Computed values

Within r2SCAN, BaCu(CO3)F2 [P63/m] is found to have a Cv(50 K) of 35.2 J/(mol K), a Cv(100 K) of 80.0 J/(mol K), a Cv(200 K) of 124.8 J/(mol K), a Cv(298 K) of 146.4 J/(mol K), a Cv(600 K) of 176.0 J/(mol K) and a Cv(1000 K) of 189.6 J/(mol K).
Within r²SCAN+rVV10, Cu2MgSiTe4 [I-42m] is found to have a Cv(50 K) of 76.8 J/(mol K), a Cv(100 K) of 133.6 J/(mol K), a Cv(200 K) of 176.0 J/(mol K), a Cv(298 K) of 188.0 J/(mol K), a Cv(600 K) of 196.8 J/(mol K) and a Cv(1000 K) of 198.4 J/(mol K).
Within r2SCAN, La2AgCuO2Te2 [P-4m2] is found to have a Cv(50 K) of 84.0 J/(mol K), a Cv(100 K) of 134.4 J/(mol K), a Cv(200 K) of 172.8 J/(mol K), a Cv(298 K) of 185.6 J/(mol K), a Cv(600 K) of 196.0 J/(mol K) and a Cv(1000 K) of 198.4 J/(mol K).
Within r2SCAN, CsSbF6 [R-3] is found to have a Cv(50 K) of 64.0 J/(mol K), a Cv(100 K) of 101.6 J/(mol K), a Cv(200 K) of 144.0 J/(mol K), a Cv(298 K) of 166.4 J/(mol K), a Cv(600 K) of 188.8 J/(mol K) and a Cv(1000 K) of 195.2 J/(mol K).
NaMn(SCN)3·3H2O [P-3] was studied in r²SCAN+rVV10, where its Cv(50 K) equals 80 J/(mol K), its Cv(100 K) equals 172 J/(mol K), its Cv(200 K) equals 274 J/(mol K), its Cv(298 K) equals 324 J/(mol K), its Cv(600 K) equals 388 J/(mol K) and its Cv(1000 K) equals 426 J/(mol K).
BeP2 (beryllium diphosphide) [P41212] was studied in r2SCAN, where its Cv(50 K) equals 4.2 J/(mol K), its Cv(100 K) equals 17.1 J/(mol K), its Cv(200 K) equals 41.1 J/(mol K), its Cv(298 K) equals 54.9 J/(mol K), its Cv(600 K) equals 68.7 J/(mol K) and its Cv(1000 K) equals 72.6 J/(mol K).
Within r2SCAN, Ca2LaAgF8 [I4/mmm] is found to have a Cv(50 K) of 53 J/(mol K), a Cv(100 K) of 144 J/(mol K), a Cv(200 K) of 238 J/(mol K), a Cv(298 K) of 269 J/(mol K), a Cv(600 K) of 292 J/(mol K) and a Cv(1000 K) of 296 J/(mol K).
K3Y2ScS6 [C2/m] was studied in r²SCAN+rVV10, where its Cv(50 K) equals 66 J/(mol K), its Cv(100 K) equals 172 J/(mol K), its Cv(200 K) equals 254 J/(mol K), its Cv(298 K) equals 277 J/(mol K), its Cv(600 K) equals 294 J/(mol K) and its Cv(1000 K) equals 298 J/(mol K).
Bi2Sn3Se6 [R-3m] was studied in r²SCAN+rVV10, where its Cv(50 K) equals 155 J/(mol K), its Cv(100 K) equals 232 J/(mol K), its Cv(200 K) equals 263 J/(mol K), its Cv(298 K) equals 270 J/(mol K), its Cv(600 K) equals 273 J/(mol K) and its Cv(1000 K) equals 274 J/(mol K).
Experiment gives Fe2TiO5 (pseudobrookite, Cmcm) a heat capacity of 164.3 J/(mol K) (298 K). Fe2TiO5 [C2/c] was studied in r²SCAN+U, where its Cv(50 K) equals 14.4 J/(mol K), its Cv(100 K) equals 52.0 J/(mol K), its Cv(200 K) equals 117.6 J/(mol K), its Cv(298 K) equals 151.2 J/(mol K), its Cv(600 K) equals 184.8 J/(mol K) and its Cv(1000 K) equals 193.6 J/(mol K).
Zn4B2S6O25 [P-3] was studied in r2SCAN, where its Cv(50 K) equals 104 J/(mol K), its Cv(100 K) equals 248 J/(mol K), its Cv(200 K) equals 440 J/(mol K), its Cv(298 K) equals 570 J/(mol K), its Cv(600 K) equals 773 J/(mol K) and its Cv(1000 K) equals 858 J/(mol K).
KMnSb [P4/nmm] was studied in r²SCAN+rVV10, where its Cv(50 K) equals 31.2 J/(mol K), its Cv(100 K) equals 57.0 J/(mol K), its Cv(200 K) equals 69.6 J/(mol K), its Cv(298 K) equals 72.3 J/(mol K), its Cv(600 K) equals 74.1 J/(mol K) and its Cv(1000 K) equals 74.7 J/(mol K).
Within r²SCAN+rVV10, Mn2TaS6 [C2/m] is found to have a Cv(50 K) of 42.3 J/(mol K), a Cv(100 K) of 104.4 J/(mol K), a Cv(200 K) of 176.4 J/(mol K), a Cv(298 K) of 199.8 J/(mol K), a Cv(600 K) of 217.8 J/(mol K) and a Cv(1000 K) of 222.3 J/(mol K).
Within r2SCAN, RbSc(SeO3)2 [P63mc] is found to have a Cv(50 K) of 54 J/(mol K), a Cv(100 K) of 104 J/(mol K), a Cv(200 K) of 163 J/(mol K), a Cv(298 K) of 195 J/(mol K), a Cv(600 K) of 231 J/(mol K) and a Cv(1000 K) of 242 J/(mol K).
Within r2SCAN, SrPtSbO6 [P312] is found to have a Cv(50 K) of 34.2 J/(mol K), a Cv(100 K) of 77.4 J/(mol K), a Cv(200 K) of 137.7 J/(mol K), a Cv(298 K) of 172.8 J/(mol K), a Cv(600 K) of 208.8 J/(mol K) and a Cv(1000 K) of 218.7 J/(mol K).
Zn4BeS5 [I-4m2] was studied in r2SCAN, where its Cv(50 K) equals 48 J/(mol K), its Cv(100 K) equals 112 J/(mol K), its Cv(200 K) equals 189 J/(mol K), its Cv(298 K) equals 218 J/(mol K), its Cv(600 K) equals 241 J/(mol K) and its Cv(1000 K) equals 246 J/(mol K).
TlAgV2O6 [C2/c] was studied in r2SCAN, where its Cv(50 K) equals 68 J/(mol K), its Cv(100 K) equals 115 J/(mol K), its Cv(200 K) equals 166 J/(mol K), its Cv(298 K) equals 194 J/(mol K), its Cv(600 K) equals 229 J/(mol K) and its Cv(1000 K) equals 241 J/(mol K).
Within r2SCAN, Y2Si4CN6 [P21/c] is found to have a Cv(50 K) of 21 J/(mol K), a Cv(100 K) of 62 J/(mol K), a Cv(200 K) of 140 J/(mol K), a Cv(298 K) of 199 J/(mol K), a Cv(600 K) of 280 J/(mol K) and a Cv(1000 K) of 307 J/(mol K).
MnIn2F6 [P-1] was studied in r²SCAN+U, where its Cv(50 K) equals 48.6 J/(mol K), its Cv(100 K) equals 111.6 J/(mol K), its Cv(200 K) equals 176.4 J/(mol K), its Cv(298 K) equals 199.8 J/(mol K), its Cv(600 K) equals 217.8 J/(mol K) and its Cv(1000 K) equals 222.3 J/(mol K).
PtP2O7 (platinum(IV) pyrophosphate) [P21/c] was studied in r2SCAN, where its Cv(50 K) equals 20 J/(mol K), its Cv(100 K) equals 56 J/(mol K), its Cv(200 K) equals 115 J/(mol K), its Cv(298 K) equals 154 J/(mol K), its Cv(600 K) equals 212 J/(mol K) and its Cv(1000 K) equals 234 J/(mol K).
Within r²SCAN+rVV10, ordered WSe0.5S1.5 [P-6m2] is found to have a Cv(50 K) of 11.1 J/(mol K), a Cv(100 K) of 30.3 J/(mol K), a Cv(200 K) of 55.2 J/(mol K), a Cv(298 K) of 64.5 J/(mol K), a Cv(600 K) of 72.0 J/(mol K) and a Cv(1000 K) of 73.8 J/(mol K).
Within r²SCAN+rVV10, TiC2N6H12F6 [C2/m] is found to have a Cv(50 K) of 73 J/(mol K), a Cv(100 K) of 151 J/(mol K), a Cv(200 K) of 256 J/(mol K), a Cv(298 K) of 329 J/(mol K), a Cv(600 K) of 456 J/(mol K) and a Cv(1000 K) of 535 J/(mol K).
Within r2SCAN, Ba2CuSi2O7 [P-421m] is found to have a Cv(50 K) of 50 J/(mol K), a Cv(100 K) of 109 J/(mol K), a Cv(200 K) of 178 J/(mol K), a Cv(298 K) of 217 J/(mol K), a Cv(600 K) of 269 J/(mol K) and a Cv(1000 K) of 287 J/(mol K).
Within r2SCAN, TiSe (titanium(II) selenide) [Pnma] is found to have a Cv(50 K) of 9.4 J/(mol K), a Cv(100 K) of 27.6 J/(mol K), a Cv(200 K) of 42.2 J/(mol K), a Cv(298 K) of 46.2 J/(mol K), a Cv(600 K) of 49.0 J/(mol K) and a Cv(1000 K) of 49.6 J/(mol K).
Ba2Y(BO3)2Cl [P21/m] was studied in r2SCAN, where its Cv(50 K) equals 58 J/(mol K), its Cv(100 K) equals 121 J/(mol K), its Cv(200 K) equals 182 J/(mol K), its Cv(298 K) equals 215 J/(mol K), its Cv(600 K) equals 264 J/(mol K) and its Cv(1000 K) equals 284 J/(mol K).
NaCaAsO4 [Pnma] was studied in r2SCAN, where its Cv(50 K) equals 21.0 J/(mol K), its Cv(100 K) equals 60.9 J/(mol K), its Cv(200 K) equals 109.2 J/(mol K), its Cv(298 K) equals 133.0 J/(mol K), its Cv(600 K) equals 160.3 J/(mol K) and its Cv(1000 K) equals 169.4 J/(mol K).
Within r2SCAN, Na3BN2 [P21/c] is found to have a Cv(50 K) of 18.6 J/(mol K), a Cv(100 K) of 59.4 J/(mol K), a Cv(200 K) of 99.6 J/(mol K), a Cv(298 K) of 115.8 J/(mol K), a Cv(600 K) of 135.0 J/(mol K) and a Cv(1000 K) of 143.4 J/(mol K).
Within r2SCAN, CsPbF3 (caesium lead fluoride) [R3c] is found to have a Cv(50 K) of 61.0 J/(mol K), a Cv(100 K) of 93.0 J/(mol K), a Cv(200 K) of 113.0 J/(mol K), a Cv(298 K) of 119.0 J/(mol K), a Cv(600 K) of 123.0 J/(mol K) and a Cv(1000 K) of 124.0 J/(mol K).
Experiment gives VB2 (P6/mmm) a heat capacity of 48.6 J/(mol K) (hexagonal). Within r2SCAN, AlB2-type VB2 [P6/mmm] is found to have a Cv(50 K) of 0.9 J/(mol K), a Cv(100 K) of 9.3 J/(mol K), a Cv(200 K) of 29.4 J/(mol K), a Cv(298 K) of 44.4 J/(mol K), a Cv(600 K) of 63.9 J/(mol K) and a Cv(1000 K) of 70.5 J/(mol K).
Within r2SCAN, K2CuF4 (potassium tetrafluorocuprate(II)) [Cmce] is found to have a Cv(50 K) of 44.1 J/(mol K), a Cv(100 K) of 97.3 J/(mol K), a Cv(200 K) of 142.1 J/(mol K), a Cv(298 K) of 157.5 J/(mol K), a Cv(600 K) of 170.1 J/(mol K) and a Cv(1000 K) of 172.9 J/(mol K).
Measurements on InP (cubic, F-43m) find a heat capacity of 45.4 J/(mol K) (300 K). wurtzite indium monophosphide (InP) was studied in r²SCAN+rVV10, where its Cv(50 K) equals 14.6 J/(mol K), its Cv(100 K) equals 26.6 J/(mol K), its Cv(200 K) equals 40.2 J/(mol K), its Cv(298 K) equals 45.0 J/(mol K), its Cv(600 K) equals 48.6 J/(mol K) and its Cv(1000 K) equals 49.4 J/(mol K).
Li4NCl [R-3m] was studied in r2SCAN, where its Cv(50 K) equals 13.8 J/(mol K), its Cv(100 K) equals 45.6 J/(mol K), its Cv(200 K) equals 92.4 J/(mol K), its Cv(298 K) equals 116.4 J/(mol K), its Cv(600 K) equals 139.8 J/(mol K) and its Cv(1000 K) equals 145.8 J/(mol K).